Hf2(CN2)N2 (P-3m1, no. 164) by r²SCAN → energy separation between the two highest valence bands 0.63 eV
W2MoGe3Si3 (Fmm2, no. 42), silicon-site gallium (next to 1 Ge, 4 Mo, 4 Si and 1 W), substitution level 1/12 by r²SCAN-L (remark: doubtful: it includes the strain energy of another functional's geometry) → substitutional energy 0.31 eV